Computed values

According to HSE06, Hf3 K2 O8 (P2$_{1}$/m) has a conventional cell volume (Z = 2) of 388.4 Å³ and a volume per atom of 14.94 Å³. According to r2SCAN+SOC, Cu1 Ru1 (I4$_{1}$/amd) has a conventional cell volume (8 atoms) of 100.6 Å³ and a volume per atom of 12.58 Å³. At the r2SCAN+rVV10 level, Cs6 F2 Hg3 (P4/mbm) shows a conventional cell volume of 883.7 Å³, a number of formula units Z of 2 and a volume per atom of 40.17 Å³. At the LDA level, Bi2 Ga1 Ge1 (Fm-3m) shows a conventional cell volume (16 atoms) of 385.9 Å³. At the HSE06 level, chalcopyrite CuAlTe$_{2}$ shows a conventional cell volume of 442.7 Å³ and a number of formula units Z of 4. According to PBE, TaNbS5 (I4mm) has a conventional cell volume of 482.7 Å³ and a number of atoms in the cell of 14. At the optB86b-vdW level, Fr2PtTe2 (Immm) shows a conventional cell volume of 388.3 Å³, a number of formula units Z of 2 and a volume per atom of 38.83 Å³. At the HSE06 level, N1 Ti2 Zn1 (Cmcm) shows a conventional cell volume (Z = 4) of 201.0 Å³. According to PET-OMAD-S (machine-learned potential), Cd2 Hg2 Mg1 Se10 Zn5 (Pm) has a conventional cell volume of 502.0 Å³ and a number of formula units Z of 1. According to r2SCAN, ScAgAl2 (P4/mmm) has a conventional cell volume of 70.44 Å³ and a number of formula units Z of 1. According to PBEsol, RbAcSeTe (R3m) has a conventional cell volume (hexagonal axes) of 462.2 Å³ and a number of formula units Z of 3. At the WC level, chalcopyrite AgAlSe2 (I-42d) shows a conventional cell volume (Z = 4) of 385.8 Å³.